At the r²SCAN+rVV10 level, the (110) CoTiTe surface (F-43m) (non-spin-polarized) shows a vacuum work function of 4.05 eV.

At the r2SCAN meta-GGA level, Pb(OH)2 (Fdd2) shows a r2SCAN-calculated ε_inf of 3.77.

According to revPBE, PbCdSe2 (R3m) (remark: doubtful) has a hole effective mass mh* harmonically averaged over directions of 0.718 m₀.

According to optB88-vdW, ZrSiTe (P4/nmm) has a theoretical density of 6.04 g cm⁻³ and a Fermi-level density of states of 0.23 per eV per atom. In the lab, ZrSiTe (P4/nmm) shows a density of 6.309 g/cm³ (tetragonal, X-ray density from lattice parameters).

At the DFT (PBEsol) level, MgCdZn2O4 (Pm) shows a min. optical phonon freq. at Γ (imag. as negative) of 64.08 1/cm.

According to r2SCAN meta-GGA, GaAl(BO3)2 (C2) has an atomic volume of 8.2 Å³/atom.

According to DFT (PBE), LiEu2IrO6 (P21/c) has a theoretical density of 8.21 g cm⁻³, a decomposition energy (negative if stable) of -40 meV per atom, a cohesive energy of 5.23 eV atom⁻¹ and a Fermi-level density of states of 1.25 per eV per atom.

According to rev-vdW-DF2, TaNbSi4 (P4/mmm) has a density of states within about 0.2 eV of the Fermi energy of 0.284 states/eV per atom.

According to the RPA on formation and cohesion (on PBEsol's orbitals), BaInSn (P3m1) has an E_coh (RPA) of 3.00 eV atom⁻¹.

At the an optimally tuned hybrid (PBE-based, with a spin-orbit correction) level, alpha-BiB3O6 (C2) shows a calculated band gap indirectness (E_dir − Eg) from the optimally tuned hybrid of 0.15 eV.

According to vdW-DF-cx, K4InBr5 (I4/m) has a theoretical density of 3.12 g cm⁻³ and a decomposition energy (negative if stable) of 10 meV per atom.

At the HSE06@PBE level, Sr2HfSnO6 (P4/m) (-1% biaxial strain in the (001) plane) shows a calculated band gap Eg of 5.55 eV.

According to r²SCAN+rVV10, NaLa6FeI12 (R-3) has a maximum local magnetic moment of 1.45 Bohr magnetons, a magnetization of 0.00 T and an energy gain of the FM state over the most stable alternative spin configuration of -17 meV per magnetic atom.

According to r2SCAN meta-GGA, hexagonal K2GeF6 (P63mc) has a bulk modulus B of 29 GPa.

According to r²SCAN+rVV10, Sc3CNF2 (R3m) has a shear modulus μ of 76 GPa and a tensile modulus of 182 GPa.

At the DFT (PBEsol) level, WOBr3 (Immm) shows a static relative permittivity of 31.8.

At the DFT (PBEsol) level, L12-ordered CuPt3 shows an atomic volume of 14.2 Å³/atom.

At the PBE+D3 level, a two-dimensional crystal of Sb2Te3 (Pnma) (layer number N = 1) shows a cleavage energy Ecl of 0.32 J/m^2.

According to DFT (PBEsol), D022 TiAl3 has an atomic volume of 15.6 Å³/atom.

According to DFT (PBE), TlAgI4 (C2) has a calculated minimum direct band gap of 1.29 eV.

According to HSE06 hybrid DFT, Mg4TiSnO8 (F-43m) has a calculated band gap Eg of 4.78 eV.

According to DFT (PBEsol), D022 NbAl3 (+2% [110] uniaxial strain, lateral dimensions fixed) has a min. optical phonon freq. at Γ (imag. as negative) of 169.9 1/cm.

According to DFT (PBEsol), Ba2BiSb2 (Immm) has an enthalpy of formation of -0.89 eV atom⁻¹.

According to r2SCAN meta-GGA, EuSiF6 (P-31c) has an enthalpy of formation of -3.70 eV atom⁻¹.